First-principles data

CuPo [F-43m] by DFT (r2SCAN) -> cell volume (8 atoms) 220.7 Å³
HfZr11Si6 [Fmm2] by DFT (r2SCAN) -> cell volume (Z = 4) 1391 Å³
CuO2 [C2/c] by r2SCAN+U -> cell volume (12 atoms) 121.6 Å³
Cd2 Mn1 O3 [P63mc] by SOGGA (remark: not the ground state) -> cell volume (12 atoms) 179.1 Å³
Na4IrO4 [I4/m] by MACE-MPA-0+D3(BJ) (machine-learned potential) -> cell volume (Z = 2) 237.2 Å³
Cd6 S1 Se5 [C2/m] by PW91 -> cell volume 555.6 Å³, number of formula units Z 2, volume per atom 23.15 Å³
Al6C3N2 [R-3m] by MACE-MPA-0 (machine-learned potential) -> cell volume (hexagonal axes) 380.5 Å³, number of atoms in the cell 33
KBaFe4As4 [Cmmm] by DFT-PBE -> cell volume 407.2 Å³, number of atoms in the cell 20
Cu32 Ga1 Ge3 Li16 Si12 [Im-3m] by DFT (r2SCAN) -> cell volume 1507 Å³, number of formula units Z 2, volume per atom 11.77 Å³
Nd2MgTiO6 [R-3] by DFT (r2SCAN) -> cell volume (hexagonal axes) 354.3 Å³, number of formula units Z 3
Re1 Se8 Ta1 W2 [Pmm2] by PBE+D3(BJ) -> cell volume 237.5 Å³, number of atoms in the cell 12
Mg2 Si1 Zn1 [Amm2] by PET-OMat-S (machine-learned potential) -> cell volume 152.9 Å³, number of atoms in the cell 8, volume per atom 19.11 Å³
AuGaS2 [I-42d] by r2SCAN+SOC -> cell volume (Z = 4) 336.6 Å³
Mo2 S8 Zr1 [P-3m1] by HSE06+D3(BJ) -> cell volume (Z = 1) 261.0 Å³
Mg1 Pb2 Se2 Te1 [I4/mmm] by DFT (r2SCAN) -> cell volume 340.7 Å³, number of atoms in the cell 12, volume per atom 28.39 Å³
O9 Pb3 Ti1 Zr2 [Cmmm] by PET-OMAD-S (machine-learned potential) -> cell volume (Z = 2) 406.6 Å³, volume per atom 13.55 Å³